ordered Ba₀.₇₅Ca₀.₂₅Se (space group Pm3̄m) | GW (G0W0@r²SCAN) | calculated VBM–CBM gap: 3.4 eV
Cs₃Sb₂Br₉ (cesium antimony bromide) (space group P3̄m1) | HSE06+D3 | calculated VBM–CBM gap: 2.4 eV; vs expt.: band gap 2.36 eV (trigonal)